Computed values

Ag₅GdBa₂Se₆ (space group C2/m) | r2SCAN+rVV10 shifted to the HSE06 gap | real part of the refractive index at 589 nm with the electric field 25° off the a axis: 2.95 | refractive index along the b axis at 589 nm: 2.99 | refractive index at 589 nm at 29° to the c axis: 3.04
Cu2HgSnSe2Te2 (space group Fmm2) | PET-OMAD-S (machine-learned potential) (remark: without LO-TO splitting) | highest optical phonon frequency at Γ: 203 cm⁻¹
zinc-blende GaAs (space group F4̄3m), nitrogen substitutional on arsenic complexed with a sulfur substitutional on arsenic | DFT-HSE06 (remark: shallow levels aren't counted) | most positive stable net charge: 1 e
glassy Ti₀.₆Zr₀.₂₈Mg₀.₁₂O₁.₈₈ | r2SCAN+rVV10 (remark: a learned potential made the glass; this method failed its lab check; its conductivities tend to be low) | AF thermal conductivity at 300 K: 1.15 W/(m K) | thermal diffusivity κ/(ρc) at 300 K: 0.435 mm²/s
Mg5ZnO6 (space group P-6m2), at 2 GPa | DFT-r2SCAN | unit-cell edge length a: 3.461 Å | cell parameter along the c axis: 12.56 Å | crystal density: 3.604 g/cm3 | mean nearest-neighbour distance: 1.998 Å | shortest bond length from O to its first coordination sphere: 1.998 Å | first-shell O bond distance (max.): 2.134 Å
SiO₂ (space group Cmce) | DFT-r2SCAN | Si–O nearest-neighbor distance: 1.60 Å
CoGa2IrO8 (space group Cmmm) | r2SCAN+U | formation energy from the elements: -1.4 eV atom⁻¹
InSr₃N (space group C2/m) | r2SCAN+rVV10 | size of the N NMR quadrupolar coupling CQ: 0.587 MHz | max. NQR freq. (N): 0.466 MHz
AlCuNi₂ (space group P4/mmm) | DFT-r2SCAN | ratio of absorption cross-section to particle volume for a small sphere suspended in water at wavelengths of 400 to 700 nm: 19 μm²/μm³ | ratio of absorption cross-section to particle volume for a small sphere suspended in water at wavelengths of 700 to 1350 nm: 3.7 μm²/μm³
AgInSn3 (space group C2/m) | DFT-r2SCAN | interband part of Im ε(ω) at a photon energy of 0.5 eV: 162 | interband part of Im ε(ω) at a photon energy of 0.75 eV: 91 | interband part of Im ε(ω) at a photon energy of 1 eV: 62 | interband part of Im ε(ω) at a photon energy of 1.25 eV: 47 | interband part of Im ε(ω) at a photon energy of 1.5 eV: 42 | interband part of Im ε(ω) at a photon energy of 2 eV: 28
V₄O₇F₅ (space group P1) | r2SCAN+U | mean atoms-in-molecules (AIM) basin volume for V: 6.6 Å^3 | mean atoms-in-molecules (AIM) basin volume for O: 14.7 Å^3 | mean atoms-in-molecules (AIM) basin volume for F: 13.5 Å^3
NaBaBO3 (space group C2/m) | DFT-r2SCAN | formation energy relative to the convex hull: 0.0 meV per atom | cohesive energy Ec: 5.71 eV atom⁻¹ | crystal density: 4.50 g/cm3